{"formula": "Ru1 Se1 Te1", "sg": "No. 198", "case": "at a temperature of 300 K", "xc": "r2SCAN meta-GGA", "frequency below which heat is carried in 100 nm grains (50%) [cm-1]": 90, "frequency below which heat is carried in 100 nm grains (90%) [cm-1]": 179}
{"formula": "TbPtAl", "sg": "Pnma", "case": "(001) surface, ending in Tb over Pt", "xc": "r2SCAN meta-GGA", "work function [eV]": 3.22}
{"formula": "Ag2HfF6", "sg": "P-62m", "case": "Nb on Hf's site", "xc": "r²SCAN with HSE06 band edges", "remark": "further charges may be stable", "transition level above valence band (+1/0) [eV]": 3.16}
{"formula": "zinc-blende CdS", "case": "conduction-band electrons", "xc": "HSE06+SOC", "highest power factor over relaxation time (300 K) [×10¹⁰ W/(m K² s)]": 1.7, "highest power factor over relaxation time (600 K) [×10¹⁰ W/(m K² s)]": 4.6, "highest power factor over relaxation time (900 K) [×10¹⁰ W/(m K² s)]": 8.2}
{"formula": "Mn1 Np1 O4", "sg": "No. 65", "xc": "r²SCAN+U", "sizes of spin moments (with spin-orbit coupling, Mn) [μB]": 3.79, "sizes of spin moments (with spin-orbit coupling, Np) [μB]": 1.38, "net spin moment (with spin-orbit coupling) [μB per formula unit]": 5.91}
{"formula": "PtSn2Bi2Se2", "sg": "C2/m", "xc": "r²SCAN+rVV10", "elastic constant (C46) [GPa]": -9.8}
{"formula": "Ta₅N₆(101̄0) (P6₃/mcm)/CaMoO₄(001) (I4₁/a) interface", "xc": "r²SCAN+rVV10", "remark": "this method failed a lab check: work of separation", "work of separation [J/m²]": 2.64}
{"formula": "C1 Mo1 Ta1", "sg": "No. 12", "xc": "DFT-LDA", "shear modulus [GPa]": 157, "Young's modulus [GPa]": 398}
{"formula": "Cd1 Ir7", "sg": "No. 225", "xc": "DFT (PBEsol)", "volume [Å³ per atom]": 14.5}
{"formula": "InRuO3", "sg": "P6322", "xc": "r2SCAN meta-GGA", "density [g/cm³]": 7.30, "energy above competing phases [meV/atom]": 188, "cohesive energy [eV/atom]": 4.72, "states at Fermi level [per eV per atom]": 0.40}
{"formula": "VN(100) (Fm3̄m)/TiO₂(110) (P4₂/mnm) interface", "xc": "r²SCAN+rVV10", "shortest distance across [Å]": 2.01, "interface dipole [eV]": -1.48}
{"formula": "Al2 Ta2 W3", "sg": "No. 166", "xc": "DFT-LDA", "energy of formation [eV per atom]": 0.01}